{"compound": "KSbS2", "space_group": "P2_1/c, monoclinic", "method": "r2SCAN+rVV10", "net magnetic moment [μB per atom]": 0.0}
{"compound": "Cd2SeS", "space_group": "P3m1, trigonal", "method": "HSE", "net magnetic moment [μB per atom]": 0.0}
{"compound": "Sr8Fe3N8", "space_group": "C2/m, monoclinic", "method": "GGA-PBE", "net magnetic moment [μB per atom]": 0.0}
{"compound": "Ta4PTe4", "space_group": "P4/mcc", "method": "r2SCAN+rVV10", "net magnetic moment [μB per atom]": 0.0}
{"compound": "KBaScF6", "space_group": "Imm2, orthorhombic", "method": "r²SCAN", "net magnetic moment [μB per atom]": 0.0}
{"compound": "SbI3", "space_group": "P63/mmc", "method": "r2SCAN+D4", "net magnetic moment [μB per atom]": 0.0}
{"compound": "Rb3AuO3", "space_group": "C2/m", "method": "GGA-PBE", "net magnetic moment [μB per atom]": 0.0}
{"compound": "Pr2MgO4", "space_group": "Cmce, orthorhombic", "method": "r²SCAN", "remark": "4f moments left out", "net magnetic moment [μB per atom]": 0.0}